First-principles data

FeScO3 (Pnma)
functional: r2SCAN+U shifted to the HSE06 gap
direct absorption edge (α = 1 μm⁻¹): 3.61 eV
computed absorption onset relative to the band gap: 0.03 eV
direct absorption edge (α = 10 μm⁻¹): 3.89 eV
α at 589 nm (direct transitions only): 0.00 per μm
photovoltaic efficiency limit of a 0.5 μm film from direct optical transitions: 0.8 %

Y3O4Br (Cmcm), carbon incorporated on the oxygen sublattice (C_{O}), 8f site at (0, 0.27, 0.09)
functional: r2SCAN with HSE06 band edges
remark: further charges may be stable
(3+/4+) level relative to the valence band maximum: 1.14 eV
(3+/4+) level's depth below the conduction band minimum: 4.64 eV
(2+/3+) level relative to the valence band maximum: 1.87 eV
(2+/3+) level's depth below the conduction band minimum: 3.90 eV
(+/2+) level relative to the valence band maximum: 2.53 eV
(+/2+) level's depth below the conduction band minimum: 3.24 eV

CsSr2F5 (I4/mmm)
functional: r2SCAN+rVV10+SOC
remark: doubtful
hole effective mass (harmonic mean over directions): 3.356 mₑ

Ca8Mo15O32Se (P1)
functional: r2SCAN+U
K_0: 103 GPa